DFT results

Task: estimate the r2SCAN result for hexagonal HfCoSn (space group P-62m).
Answer: log moment slope with log volume 1.68 and hydrostatic bulk modulus 148 GPa

Q: What does r2SCAN give for rhombohedral Ni2RuIrAl4 (space group R-3m)?
A: The log moment slope with log volume is 5.87 and the hydrostatic bulk modulus is 200 GPa.

Q: What does r2SCAN give for triclinic BaCuIrO5 (space group P-1)?
A: The log moment slope with log volume is 0.42 and the hydrostatic bulk modulus is 61.5 GPa.

Q: What does r2SCAN give for orthorhombic Zr6Co5Ru (space group Cmmm)?
A: The log moment slope with log volume is 1.81 and the hydrostatic bulk modulus is 141 GPa.

Task: estimate the r2SCAN result for MnCo4Zn2 (space group Cmmm).
Answer: log moment slope with log volume 0.48 and hydrostatic bulk modulus 126 GPa

Task: estimate the r2SCAN result for monoclinic Nb2Cr2C3 (space group C2/m).
Answer: log moment slope with log volume 2.52 and hydrostatic bulk modulus 226 GPa

Task: estimate the r2SCAN result for VMn2Zn (space group P4/mmm).
Answer: log moment slope with log volume 0.79 and hydrostatic bulk modulus 101 GPa

Task: estimate the r2SCAN result for rhombohedral Fe3Rh4Zn (space group R-3m).
Answer: log moment slope with log volume 0.27 and hydrostatic bulk modulus 212 GPa